Simulation summary

* UO2Br [Cmcm]: HSE06+D3(BJ) conventional cell volume (16 atoms) 320.6 Å³, volume per atom 20.04 Å³
* ScCuTe₂ [R3̄m]: PBEsol unit cell volume (hexagonal axes, Z = 3) 277.6 Å³
* Mg16Al12Sb [Cm]: r2SCAN cell volume 1157 Å³, number of atoms in the cell 58
* LaRuFeP2 [I-4m2]: MACE-MPA-0 (machine-learned potential) unit cell volume 167.5 Å³, number of formula units Z 2
* Cu₂₀Zn₃Be₇O₄₀ [P3m1]: r2SCAN cell volume 642.6 Å³, number of formula units Z 1
* Pt₂Ag₃ [R3̄m]: EAM (force field) unit cell volume (hexagonal axes, 15 atoms) 234.3 Å³
* LaSbO₃ [R3m]: PBEsol volume of the conventional unit cell (hexagonal axes, Z = 3) 307.5 Å³
* Mn2FeCoNi2 [P3m1]: r2SCAN volume of the conventional unit cell 71.74 Å³, number of atoms in the cell 6
* B2 ScIr: LAK conventional cell volume (Z = 1) 34.19 Å³
* Rh3Au5 [I-4m2]: PBEsol unit cell volume 250.4 Å³, number of formula units Z 2
* Au₄In₇Pd [P4̄3m]: SevenNet-0 (machine-learned potential) volume of the conventional unit cell (Z = 1) 287.5 Å³, volume per atom 23.96 Å³
* trigonal Te: LDA unit cell volume (3 atoms) 94.55 Å³
* Pt₃Cu₂ [R3̄m]: r2SCAN cell volume V (hexagonal axes) 209.5 Å³, number of formula units Z 3, volume per atom 13.97 Å³
* CaLa₂HfO₆ [P2₁/c]: PBEsol cell volume 283.6 Å³, number of atoms in the cell 20, volume per atom 14.18 Å³
* LaMnSi [P4/nmm]: r2SCAN unit cell volume (6 atoms) 133.1 Å³
* NaK₅P₂ [P3m1]: PBEsol+D3(BJ) conventional cell volume (8 atoms) 242.9 Å³, volume per atom 30.36 Å³
* BaNiCl6 [R-3m]: r2SCAN unit cell volume (hexagonal axes) 589.1 Å³, number of formula units Z 3
* MgMo₂O₆ [P2₁/c]: HSE06 unit cell volume 199.3 Å³, number of formula units Z 2, volume per atom 11.07 Å³
* rutile SnO₂: r2SCAN volume of the conventional unit cell (6 atoms) 72.87 Å³
* YPd₆Zn [P4/mmm]: MACE-MPA-0 (machine-learned potential) cell volume V 133.2 Å³, number of formula units Z 1
* Rb₂ZrCl₆ [P3̄m1]: r2SCAN unit-cell volume 261.5 Å³, number of atoms in the cell 9
* NiSb [F4̄3m]: r2SCAN unit cell volume 180.6 Å³, number of atoms in the cell 8
* Ga₆AlAs₇ [I4̄m2]: r2SCAN volume of the conventional unit cell (Z = 2) 637.3 Å³
* Pb₅STe₄ [I4/mmm]: GFN1-xTB (tight binding) unit cell volume 574.1 Å³, number of formula units Z 2
* BaRh [R-3m]: r2SCAN conventional cell volume (hexagonal axes, Z = 6) 437.9 Å³
* SrGa₂As₂ [P2₁/c]: PBEsol conventional cell volume 471.7 Å³, number of formula units Z 4
* MnNi₃ [I4/mmm]: MACE-MPA-0 (machine-learned potential) unit cell volume 183.3 Å³, number of atoms in the cell 16
* Fe2Co2GaBi [P-6]: r2SCAN volume of the conventional unit cell (18 atoms) 286.2 Å³, volume per atom 15.90 Å³
* SrCaSi₄O₁₀ [P1]: MACE-MPA-0 (machine-learned potential) (remark: doubtful) unit-cell volume 170.7 Å³, number of formula units Z 1
* Cs2CuAgO2 [Fmmm]: MACE-MPA-0 (machine-learned potential) unit cell volume (Z = 8) 1289 Å³
* ScPd₂Mg₂ [P3̄m1]: r2SCAN cell volume V 97.33 Å³, number of atoms in the cell 5
* MgZnBr₄ [Cmmm]: PBEsol+D3(BJ) cell volume V 294.1 Å³, number of formula units Z 2